Simulation summary

r2SCAN predicts that Ru₆In₅P (space group Immm, No. 71) has a unit cell volume (Z = 2) of 378.2 Å³. r2SCAN gives La₂IrGe₃ (space group P6/mmm, No. 191) a volume of the unit cell (Z = 2) of 275.6 Å³. Stillinger-Weber (force field) gives Cd₂HgSTe₂ (space group Imm2, No. 44) a cell volume (12 atoms) of 368.3 Å³. r²SCAN+D4 gives ZnC₅PO₃NH₆Cl₂ (space group P2₁/c, No. 14) a unit cell volume of 989.5 Å³ and a number of atoms in the cell of 76. PBEsol predicts that TaHfN (space group P31m, No. 157) has a volume of the conventional unit cell of 125.1 Å³ and a number of formula units Z of 3. PBEsol predicts that AuTa (space group P4/mmm, No. 123) has a unit-cell volume (Z = 1) of 33.96 Å³. HSE12+SOC predicts that CaLiBi (space group I4/mmm) has a unit cell volume (Z = 4) of 333.1 Å³. r2SCAN predicts that GaBiS₂ (space group C2/c, No. 15) has a unit-cell volume of 362.7 Å³ and a number of atoms in the cell of 16. r2SCAN predicts that NiPd₂Be₂ (space group I4/mmm, No. 139) has a cell volume V of 109.3 Å³ and a number of atoms in the cell of 10. r2SCAN gives AlSbO₄·H₂O (space group P-1, No. 2) a volume of the unit cell (18 atoms) of 186.7 Å³ and a volume per atom of 10.37 Å³. PBEsol gives lanthanum hexaboride (space group Pm-3m, No. 221) a cell volume V (7 atoms) of 70.39 Å³ and a volume per atom of 10.06 Å³. EAM (force field) gives NiPt₄ (space group C2/m, No. 12) a unit cell volume (10 atoms) of 141.8 Å³. r²SCAN+rVV10 gives FeSb3C8N8H20F24 (space group P1) a unit cell volume of 665.6 Å³, a number of formula units Z of 1 and a volume per atom of 10.40 Å³. HSEsol gives K₂HgSnTe₄ (space group I-42m, No. 121) a unit-cell volume of 535.5 Å³ and a number of atoms in the cell of 16. r2SCAN gives AlGeP (space group P3m1, No. 156) a cell volume of 128.2 Å³ and a number of atoms in the cell of 6. PBEsol gives Mg₂GeSiN₄ (space group I-4, No. 82) a volume of the unit cell of 178.8 Å³ and a number of atoms in the cell of 16. vdW-DF3-opt2 predicts that Heusler Pd₂HfAl has a volume of the unit cell (16 atoms) of 260.0 Å³. PBEsol predicts that Si₂GeO₆ (space group C222, No. 21) (remark: doubtful) has a unit cell volume of 262.2 Å³, a number of formula units Z of 2 and a volume per atom of 14.57 Å³. r2SCAN gives VCoOsBe (space group F-43m, No. 216) a cell volume V of 181.8 Å³ and a number of formula units Z of 4. PET-OMat-S (machine-learned potential) predicts that Ta2O5 (space group Pbam) has a unit cell volume (Z = 2) of 253.9 Å³ and a volume per atom of 18.13 Å³. r2SCAN predicts that Y2Pd5Ge2 (space group P4/mmm) has a unit cell volume (9 atoms) of 159.2 Å³. r2SCAN predicts that EuMn₂O₅ (space group Pbam, No. 55) has a volume of the conventional unit cell of 358.7 Å³, a number of atoms in the cell of 32 and a volume per atom of 11.21 Å³. PBE+D4 gives Ga₆P₂AsSb₃ (space group Pmm2, No. 25) a unit-cell volume of 297.0 Å³ and a number of atoms in the cell of 12. PBEsol predicts that BaSr₂Tl₃Sn₃H₃ (space group R3, No. 146) has a unit cell volume (hexagonal axes, 36 atoms) of 901.7 Å³.